{"compound": "hcp Ba", "space_group": "P63/mmc", "method": "PET-OMAD-S (machine-learned potential)", "wavenumber of the lowest-lying optical phonon at the Brillouin zone centre (negative if imaginary) [cm⁻¹]": 26.25, "linear CTE α_avg (300 K) [10⁻⁶/K]": 22.33, "linear thermal expansivity normal to the c-axis at 300 K [10⁻⁶/K]": 24.00, "linear thermal expansion coefficient parallel to the c axis at 300 K [10⁻⁶/K]": 18.99, "heat-capacity-weighted average of the mode Grüneisen parameters at 300 K": 0.627, "isobaric heat capacity at 300 K [J/(mol K)]": 25.14, "measured": "heat capacity 26.4 J/(mol K) (II, 298 K); Ba (Im-3m): linear thermal expansion coefficient 18 10⁻⁶/K (350 K), linear thermal expansion coefficient 19.5 10⁻⁶/K (298 K); Ba (bcc, Im-3m): linear thermal expansion coefficient 19.5 10⁻⁶/K (273 to 373 K), Grüneisen parameter 0.86"}
{"compound": "hexagonal Ti-Pb compound Ti3Pb", "space_group": "P6_3/mmc", "method": "PBEsol+DMFT", "Sommerfeld coefficient γ [mJ/(mol K²)]": 16.280}
{"compound": "hexagonal Ta2Cr2AlC3 (tantalum chromium aluminum carbide)", "space_group": "P6_3/mmc", "method": "PBEsol+DMFT", "Sommerfeld coefficient γ [mJ/(mol K²)]": 19.360}
{"compound": "orthorhombic Ba-Ag-In compound Ba12Ag5In", "space_group": "Immm", "method": "r²SCAN", "ΔE_hull [meV per atom]": 13, "E_coh per atom [eV/atom]": 2.50, "total DOS at the Fermi energy [per eV per atom]": 0.68, "bare electronic specific heat coefficient γ [mJ/(mol K²)]": 28.8, "theoretical density [g/cc]": 4.84}
{"compound": "orthorhombic K2CuAs (potassium copper arsenide)", "space_group": "Cmcm", "method": "a learned potential, harmonic, at constant volume, without any electrons' part, on a structure that the potential relaxed and DFT didn't", "lattice specific heat Cv at 298 K (harmonic phonons, ML potential) [J/(mol K)]": 96.4}
{"compound": "Ag2ZrTeO6", "space_group": "R-3", "method": "r²SCAN", "vibrational entropy at 50 K [J/(mol K)]": 23, "vibrational entropy at 100 K [J/(mol K)]": 74, "vibrational entropy at 200 K [J/(mol K)]": 167, "vibrational entropy at 298 K [J/(mol K)]": 240, "vibrational entropy at 600 K [J/(mol K)]": 394, "vibrational entropy at 1000 K [J/(mol K)]": 516}
{"compound": "SbAsSe3", "space_group": "Pnma", "method": "r2SCAN+rVV10", "molar heat capacity at constant volume at 50 K [J/(mol K)]": 55.5, "molar heat capacity at constant volume at 100 K [J/(mol K)]": 95.5, "molar heat capacity at constant volume at 200 K [J/(mol K)]": 116.0, "molar heat capacity at constant volume at 298 K [J/(mol K)]": 120.5, "molar heat capacity at constant volume at 600 K [J/(mol K)]": 123.5, "molar heat capacity at constant volume at 1000 K [J/(mol K)]": 124.5}
{"compound": "rocksaline MgMoN2", "system": "3 GPa", "method": "PET-OMAD-S (machine-learned potential)", "wavenumber of the lowest-lying optical phonon at the Brillouin zone centre (negative if imaginary) [cm⁻¹]": 126.8, "linear CTE α_avg (300 K) [10⁻⁶/K]": 5.365, "linear thermal expansivity normal to the c-axis at 300 K [10⁻⁶/K]": 4.364, "linear thermal expansion coefficient parallel to the c axis at 300 K [10⁻⁶/K]": 7.367, "heat-capacity-weighted average of the mode Grüneisen parameters at 300 K": 1.471, "isobaric heat capacity at 300 K [J/(mol K)]": 66.64}
{"compound": "NiRhZn3", "space_group": "Cmcm", "method": "r²SCAN", "ΔE_hull [meV per atom]": 50, "E_coh per atom [eV/atom]": 3.21, "total DOS at the Fermi energy [per eV per atom]": 0.29, "bare electronic specific heat coefficient γ [mJ/(mol K²)]": 3.40, "theoretical density [g/cc]": 9.29}
{"compound": "tetragonal Mo-Ru-Cu compound MoRu4Cu", "space_group": "I422", "method": "PBEsol+DMFT", "Sommerfeld coefficient γ [mJ/(mol K²)]": 24.570}
{"compound": "hexagonal WSi2", "space_group": "P6_222", "method": "r2SCAN, quasi-harmonic to first order, at constant pressure, with the electrons' part, if any", "heat capacity at constant pressure at 300 K (r2SCAN) [J/(mol K)]": 64.8, "measured": "WSi2 (I4/mmm): heat capacity 64.27 J/(mol K) (298.15 K)"}
{"compound": "tetragonal Hf10CrSb5 (hafnium chromium antimonide)", "space_group": "I422", "method": "r²SCAN", "ΔE_hull [meV per atom]": 5, "E_coh per atom [eV/atom]": 5.48, "total DOS at the Fermi energy [per eV per atom]": 0.68, "bare electronic specific heat coefficient γ [mJ/(mol K²)]": 25.4, "theoretical density [g/cc]": 12.04, "heat of formation with spin-orbit effects included [eV/atom]": -0.489}
{"compound": "orthorhombic Ti5Si2As2", "space_group": "Cmce", "method": "r²SCAN", "ΔE_hull [meV per atom]": 0.0, "E_coh per atom [eV/atom]": 5.25, "total DOS at the Fermi energy [per eV per atom]": 0.34, "bare electronic specific heat coefficient γ [mJ/(mol K²)]": 7.11, "theoretical density [g/cc]": 5.23}
{"compound": "trigonal Al3Ga3P4As2", "space_group": "P3m1", "method": "PET-OMAD-S (machine-learned potential)", "wavenumber of the lowest-lying optical phonon at the Brillouin zone centre (negative if imaginary) [cm⁻¹]": 43.19, "linear CTE α_avg (300 K) [10⁻⁶/K]": 2.803, "heat-capacity-weighted average of the mode Grüneisen parameters at 300 K": 0.371, "isobaric heat capacity at 300 K [J/(mol K)]": 262.1, "S_298.15 [J/(mol K)]": 335.5}
{"compound": "CuMg2GaS4", "space_group": "I-42m", "method": "r²SCAN", "vibrational entropy at 50 K [J/(mol K)]": 20.8, "vibrational entropy at 100 K [J/(mol K)]": 67.2, "vibrational entropy at 200 K [J/(mol K)]": 154.4, "vibrational entropy at 298 K [J/(mol K)]": 220.8, "vibrational entropy at 600 K [J/(mol K)]": 351.2, "vibrational entropy at 1000 K [J/(mol K)]": 451.2}
{"compound": "tetragonal Ca2IrPd3As4 (calcium iridium palladium arsenide)", "space_group": "P-4m2", "method": "r²SCAN", "ΔE_hull [meV per atom]": 117, "E_coh per atom [eV/atom]": 4.22, "total DOS at the Fermi energy [per eV per atom]": 0.46, "bare electronic specific heat coefficient γ [mJ/(mol K²)]": 10.9, "theoretical density [g/cc]": 7.87, "heat of formation with spin-orbit effects included [eV/atom]": -0.714}
{"compound": "orthorhombic Cr-Mn compound Cr5Mn", "space_group": "Cmmm", "method": "PBEsol+DMFT", "Sommerfeld coefficient γ [mJ/(mol K²)]": 34.242}
{"compound": "Sc2WRuC3", "space_group": "Cm", "method": "r²SCAN", "ΔE_hull [meV per atom]": 18, "E_coh per atom [eV/atom]": 6.92, "total DOS at the Fermi energy [per eV per atom]": 0.35, "bare electronic specific heat coefficient γ [mJ/(mol K²)]": 5.81, "theoretical density [g/cc]": 7.57, "heat of formation with spin-orbit effects included [eV/atom]": -0.466}
{"compound": "monoclinic AgBiMgTe3 (silver bismuth magnesium telluride)", "space_group": "P2_1/m", "method": "r2SCAN+rVV10", "ΔE_hull [meV per atom]": 96, "E_coh per atom [eV/atom]": 2.89, "total DOS at the Fermi energy [per eV per atom]": 0.011, "bare electronic specific heat coefficient γ [mJ/(mol K²)]": 0.18, "theoretical density [g/cc]": 6.82, "heat of formation with spin-orbit effects included [eV/atom]": -0.348}
{"compound": "orthorhombic Ba-Rh-Pd compound Ba8RhPd3", "space_group": "C222", "method": "r²SCAN", "ΔE_hull [meV per atom]": 10, "E_coh per atom [eV/atom]": 3.23, "total DOS at the Fermi energy [per eV per atom]": 0.59, "bare electronic specific heat coefficient γ [mJ/(mol K²)]": 16.8, "theoretical density [g/cc]": 4.66}
{"compound": "hexagonal SrNiS3 (strontium nickel sulfide)", "space_group": "P6_3/mmc", "method": "PBEsol+DMFT", "Sommerfeld coefficient γ [mJ/(mol K²)]": 3.940}
{"compound": "chalcopyrite CuInSe2", "method": "r²SCAN", "linear CTE α_avg (300 K) [10⁻⁶/K]": 8.200, "heat-capacity-weighted average of the mode Grüneisen parameters at 300 K": 0.931, "isobaric heat capacity at 300 K [J/(mol K)]": 96.32, "S_298.15 [J/(mol K)]": 158.96, "measured": "linear thermal expansion coefficient 6.6 10⁻⁶/K (chalcopyrite, 300 K), standard entropy 163 J/(mol K) (298 K, EMF)"}
{"compound": "Pd5Ni7", "space_group": "C2/m", "method": "PBEsol+DMFT", "Sommerfeld coefficient γ [mJ/(mol K²)]": 300.2}
{"compound": "monoclinic Sr3Pb3Cu3O8Cl", "space_group": "Pm", "method": "r2SCAN+rVV10", "ΔE_hull [meV per atom]": 24, "E_coh per atom [eV/atom]": 4.63, "total DOS at the Fermi energy [per eV per atom]": 0.06, "bare electronic specific heat coefficient γ [mJ/(mol K²)]": 2.5, "theoretical density [g/cc]": 7.17, "heat of formation with spin-orbit effects included [eV/atom]": -1.723}